Simulation summary

At the r²SCAN+U level, BiCoPtO$_{6}$ (P$\bar{3}$1c) shows an energy above hull of 70 meV/atom, a states at Fermi level of 0.31 per eV per atom, an unenhanced Sommerfeld coefficient of 6.66 mJ/(mol K²), a density of 9.14 g/cm³ and a formation energy with spin-orbit coupling of -0.915 eV/atom.
At the DFT (r2SCAN) level, YMg$_{3}$Ir (P2$_{1}$/m) shows an energy above hull of 40 meV/atom, a cohesive energy of 3.67 eV/atom, a states at Fermi level of 0.57 per eV per atom, an unenhanced Sommerfeld coefficient of 6.70 mJ/(mol K²), a density of 5.36 g/cm³ and a formation energy with spin-orbit coupling of -0.379 eV/atom.
At the DFT (r2SCAN) level, Ba$_{2}$MgCu$_{3}$As$_{4}$ (P$\bar{4}$m2) shows an energy above hull of 30 meV/atom, a cohesive energy of 3.62 eV/atom, a states at Fermi level of 0.15 per eV per atom, an unenhanced Sommerfeld coefficient of 3.6 mJ/(mol K²) and a density of 6.25 g/cm³.
At the DFT (r2SCAN) level, MoNi$_{2}$Rh$_{2}$ (C2/m) shows an energy above hull of 82 meV/atom, a cohesive energy of 5.25 eV/atom, a states at Fermi level of 1.07 per eV per atom, an unenhanced Sommerfeld coefficient of 12.55 mJ/(mol K²) and a density of 10.87 g/cm³.
According to DFT (r2SCAN), V$_{2}$CrCoIr$_{2}$Al$_{2}$ (P$\bar{4}$m2) has an energy above hull of 13 meV/atom, a cohesive energy of 5.50 eV/atom, a states at Fermi level of 0.37 per eV per atom, an unenhanced Sommerfeld coefficient of 7.04 mJ/(mol K²), a density of 10.32 g/cm³ and a formation energy with spin-orbit coupling of -0.623 eV/atom.
According to DFT (r2SCAN), YPa$_{4}$S$_{5}$ (I4/m) has an energy above hull of 6 meV/atom, a cohesive energy of 6.27 eV/atom, a states at Fermi level of 1.38 per eV per atom, an unenhanced Sommerfeld coefficient of 32.4 mJ/(mol K²), a density of 9.32 g/cm³ and a formation energy with spin-orbit coupling of -1.852 eV/atom.
According to DFT (r2SCAN), Hf2TiNi4As4 (Pm) has an energy above hull of 0.0 meV/atom, a cohesive energy of 5.11 eV/atom, a states at Fermi level of 0.15 per eV per atom, an unenhanced Sommerfeld coefficient of 4.0 mJ/(mol K²), a density of 9.27 g/cm³ and a formation energy with spin-orbit coupling of -0.787 eV/atom.
At the DFT (r2SCAN) level, TiTa$_{3}$In$_{2}$C$_{2}$ (P3m1) shows an energy above hull of 27 meV/atom, a cohesive energy of 6.64 eV/atom, a states at Fermi level of 0.37 per eV per atom, an unenhanced Sommerfeld coefficient of 6.96 mJ/(mol K²), a density of 11.43 g/cm³ and a formation energy with spin-orbit coupling of -0.573 eV/atom.
At the DFT (r2SCAN) level, LuNiBC (P4/nmm) shows an energy above hull of 0.0 meV/atom, a cohesive energy of 6.34 eV/atom, a states at Fermi level of 0.16 per eV per atom, an unenhanced Sommerfeld coefficient of 1.56 mJ/(mol K²) and a density of 9.38 g/cm³.
At the DFT (r2SCAN) level, Nb$_{7}$Au (P4/mmm) shows an energy above hull of 0.0 meV/atom, a cohesive energy of 6.14 eV/atom, a states at Fermi level of 0.84 per eV per atom, an unenhanced Sommerfeld coefficient of 15.92 mJ/(mol K²), a density of 9.82 g/cm³ and a formation energy with spin-orbit coupling of -0.092 eV/atom.
At the DFT (r2SCAN) level, Fe$_{2}$Pt$_{3}$Ag (P4/mmm) shows an energy above hull of 18 meV/atom, a cohesive energy of 5.12 eV/atom, a states at Fermi level of 0.66 per eV per atom, an unenhanced Sommerfeld coefficient of 9.36 mJ/(mol K²), a density of 15.17 g/cm³ and a formation energy with spin-orbit coupling of -0.233 eV/atom.
At the DFT (r2SCAN) level, Sc$_{3}$Ni$_{3}$Si (C2/m) shows an energy above hull of 77 meV/atom, a cohesive energy of 4.97 eV/atom, a states at Fermi level of 0.70 per eV per atom, an unenhanced Sommerfeld coefficient of 11.55 mJ/(mol K²) and a density of 5.03 g/cm³.
According to DFT (r2SCAN), La$_{2}$Pt$_{4}$Si$_{3}$Sb (P$\bar{4}$m2) has an energy above hull of 83 meV/atom, a cohesive energy of 5.79 eV/atom, a states at Fermi level of 0.52 per eV per atom, an unenhanced Sommerfeld coefficient of 12.2 mJ/(mol K²), a density of 10.79 g/cm³ and a formation energy with spin-orbit coupling of -1.057 eV/atom.
According to DFT (r2SCAN), TiRhGa (P6$_{3}$/mmc) has an energy above hull of 19 meV/atom, a cohesive energy of 5.11 eV/atom, a states at Fermi level of 0.34 per eV per atom, an unenhanced Sommerfeld coefficient of 2.43 mJ/(mol K²) and a density of 8.40 g/cm³.
According to DFT (r2SCAN), Cu3SbSe4 (I-42m) has an energy above hull of 0.0 meV/atom, a cohesive energy of 3.28 eV/atom, a states at Fermi level of 0.24 per eV per atom, an unenhanced Sommerfeld coefficient of 4.48 mJ/(mol K²), a density of 5.76 g/cm³ and a formation energy with spin-orbit coupling of -0.231 eV/atom. When Cu3SbSe4 (I-42m) is measured, the density is 6 g/cm³ (298 K, pycnometric) and the formation enthalpy is -178.6 kJ/mol (298 K, EMF).
At the DFT (r2SCAN) level, La$_{5}$Mg$_{4}$In$_{4}$ (I4/m) shows an energy above hull of 61 meV/atom, a cohesive energy of 3.22 eV/atom, a states at Fermi level of 0.62 per eV per atom, an unenhanced Sommerfeld coefficient of 19.1 mJ/(mol K²) and a density of 5.35 g/cm³.
At the DFT (r2SCAN) level, CaLa$_{6}$Co$_{2}$ (Immm) shows an energy above hull of 69 meV/atom, a cohesive energy of 3.88 eV/atom, a states at Fermi level of 0.91 per eV per atom, an unenhanced Sommerfeld coefficient of 19.26 mJ/(mol K²) and a density of 5.83 g/cm³.
According to DFT (r2SCAN), Rh5Sn2Ge (Pbam) has an energy above hull of 0.0 meV/atom, a cohesive energy of 5.14 eV/atom, a states at Fermi level of 0.83 per eV per atom, an unenhanced Sommerfeld coefficient of 15.68 mJ/(mol K²), a density of 11.19 g/cm³ and a formation energy with spin-orbit coupling of -0.435 eV/atom.
According to DFT (r2SCAN), Fe4CoIrSi2 (P-4m2) has an energy above hull of 22 meV/atom, a cohesive energy of 5.32 eV/atom, a states at Fermi level of 0.40 per eV per atom, an unenhanced Sommerfeld coefficient of 7.60 mJ/(mol K²), a density of 9.58 g/cm³ and a formation energy with spin-orbit coupling of -0.339 eV/atom.
According to DFT (r2SCAN), Mg2Ga (Pnma) has an energy above hull of 12 meV/atom, a cohesive energy of 2.23 eV/atom, a states at Fermi level of 0.32 per eV per atom, an unenhanced Sommerfeld coefficient of 2.25 mJ/(mol K²) and a density of 3.31 g/cm³. Measurements on Mg2Ga (P-62c) find a density of 3.25 g/cm³ (single crystal, X-ray density).
According to DFT (r2SCAN), LaAuGa$_{6}$ (P4/mmm) has an energy above hull of 0.0 meV/atom, a cohesive energy of 3.52 eV/atom, a states at Fermi level of 0.22 per eV per atom, an unenhanced Sommerfeld coefficient of 4.08 mJ/(mol K²), a density of 7.95 g/cm³ and a formation energy with spin-orbit coupling of -0.484 eV/atom.
According to DFT (r2SCAN), Mn3Cr3S8 (R-3m) has an energy above hull of 12 meV/atom, a cohesive energy of 4.19 eV/atom, a states at Fermi level of 0.24 per eV per atom, an unenhanced Sommerfeld coefficient of 7.8 mJ/(mol K²) and a density of 3.69 g/cm³.
According to DFT (r2SCAN), Ni12Al3Si (P4/mmm) has an energy above hull of 2 meV/atom, a cohesive energy of 4.88 eV/atom, a states at Fermi level of 0.60 per eV per atom, an unenhanced Sommerfeld coefficient of 22.7 mJ/(mol K²) and a density of 7.80 g/cm³.
According to DFT (r2SCAN), MgCoRhSi (F$\bar{4}$3m) has an energy above hull of 73 meV/atom, a cohesive energy of 4.62 eV/atom, a states at Fermi level of 0.26 per eV per atom, an unenhanced Sommerfeld coefficient of 2.48 mJ/(mol K²) and a density of 7.15 g/cm³.